First-principles data

At the r²SCAN-L level, InB5P3Sb3 (P3m1) shows a unit cell volume (Z = 1) of 206.5 Å³. At the r²SCAN+rVV10 level, rhombohedral Ge2Te5Zn3 (R3m) shows a unit cell volume (hexagonal axes) of 1664 Å³, a number of atoms in the cell of 60 and a volume per atom of 27.74 Å³. At the DFT-r2SCAN level, tetragonal Ag2BeS4Si (I-4) shows a cell volume of 305.8 Å³, a number of formula units Z of 2 and a volume per atom of 19.11 Å³. At the PET-MAD-S 1.6 (machine-learned potential) level, monoclinic MgPPd3 (P21/m) shows a unit cell volume of 156.0 Å³, a number of atoms in the cell of 10 and a volume per atom of 15.60 Å³. According to DFT-PBEsol, trigonal AgB2Br8Ni (P-3m1) has a unit cell volume (12 atoms) of 304.6 Å³. According to DFT-r2SCAN, orthorhombic GaSi (Pmma) has a unit cell volume (Z = 40) of 1530 Å³ and a volume per atom of 19.12 Å³. According to DFT-r2SCAN, rhombohedral La2LuNi9 (R-3m) has a cell volume (hexagonal axes) of 523.2 Å³, a number of formula units Z of 3 and a volume per atom of 14.53 Å³. According to PET-MAD-S 1.6 (machine-learned potential), orthorhombic GePt2Si (Pmc21) has a unit-cell volume of 126.4 Å³, a number of formula units Z of 2 and a volume per atom of 15.80 Å³. According to DFT-r2SCAN, Mn2CuGe2 (Pmma) has a unit cell volume (10 atoms) of 144.8 Å³. According to DFT (LDA), tetragonal AuPb4Rh (I422) has a conventional cell volume (12 atoms) of 273.2 Å³. At the PET-OMat-S (machine-learned potential) level, MgGa5 (P-62m) shows a cell volume of 114.2 Å³, a number of formula units Z of 1 and a volume per atom of 19.04 Å³. At the PET-OMat-S (machine-learned potential) level, tetragonal CrFe2Rh (I4/mmm) shows a cell volume (8 atoms) of 100.5 Å³ and a volume per atom of 12.56 Å³. At the DFT-r2SCAN level, L12 LaPd3 (Pm-3m) shows a cell volume of 74.14 Å³ and a number of atoms in the cell of 4. According to DFT-HSE06, orthorhombic CaSiZn (Imma) has a conventional cell volume (12 atoms) of 227.9 Å³. At the DFT-HSE06 level, hexagonal Al2CaNi3 (P6/mmm) shows a unit cell volume (Z = 1) of 90.00 Å³. At the r²SCANh level, KYMgCl6 (P312) shows a unit-cell volume of 241.4 Å³ and a number of formula units Z of 1.